DFT results

vdW-DF-C09 predicts that orthorhombic TaTiCu₃Ga (space group Amm2, No. 38) has a density of states within about 0.4 eV of the Fermi level of 0.918 states/eV per atom.
LDA predicts that CoNiAgSb4 (space group C2/m) (-1% biaxial strain in the (010) plane) has a density of states within about 0.4 eV of the Fermi level of 0.561 states/eV per atom.
r²SCAN predicts that Au_Mo in A15 Mo₃Ge (space group Pm3̄n, No. 223) (1-in-24 replacement) has a density of states within about 0.4 eV of the Fermi level of 0.529 states/eV per atom.
BEEF-vdW predicts that triclinic C₆H₁₄AgN₄O₁₂ (space group P1̄, No. 2) has a density of states within about 0.4 eV of the Fermi level of 0.096 states/eV per atom.
HISS predicts that H substituting for N (next to 2 W and 3 Zr) in ZrWN2 (space group P-6m2) (1 in 16) has a density of states within about 0.4 eV of the Fermi level of 0.264 states/eV per atom.
LAK predicts that tetragonal Zr₄MnFeZn₂ (space group P4/mmm, No. 123) (SL with (m, n) = (1, 1)) has a density of states within about 0.4 eV of the Fermi level of 0.506 states/eV per atom.
rVV10 predicts that tetragonal TaSn (space group I4/mmm, No. 139) has a density of states within about 0.4 eV of the Fermi level of 0.717 states/eV per atom.
vdW-DF-cx predicts that monoclinic Ti₂Co₂NiAl (space group P2/m, No. 10) has a density of states within about 0.4 eV of the Fermi level of 0.872 states/eV per atom.